Au₂In in Fd-3m, No. 227
functional: DFT (PBEsol)
volume of the unit cell: 474.3 Å³
number of atoms in the cell: 24

LiBaLaTeO₆ in F-43m, No. 216
functional: SevenNet-l3i5 (machine-learned potential)
unit cell volume (40 atoms): 529.6 Å³